DFT results

Within DFT (r2SCAN), SrPd2Bi [Pna2_1] is found to have a states at Fermi level with spin-orbit coupling of 0.26 per eV per atom. Cs2TlCu2Cl6 [C2/m] was studied in r²SCAN+U+rVV10, where its states at Fermi level with spin-orbit coupling equals 0.26 per eV per atom. Within r²SCAN+rVV10, Cs2Zn2PuTe4 [C2/m] is found to have a states at Fermi level with spin-orbit coupling of 0.43 per eV per atom. La2Ac3N4 [P-3m1] was studied in r²SCAN+rVV10, where its states at Fermi level with spin-orbit coupling equals 0.25 per eV per atom. Sr2Pt6AlB [R-3m] was studied in DFT (r2SCAN), where its states at Fermi level with spin-orbit coupling equals 0.35 per eV per atom. Within DFT (r2SCAN), Sr6Al2Bi [Immm] is found to have a states at Fermi level with spin-orbit coupling of 0.49 per eV per atom. Within DFT (r2SCAN), Cu2Au3Zn2 [C2/m] is found to have a states at Fermi level with spin-orbit coupling of 0.28 per eV per atom. SnSiP3 [Pnma] was studied in DFT (r2SCAN), where its states at Fermi level with spin-orbit coupling equals 0.25 per eV per atom.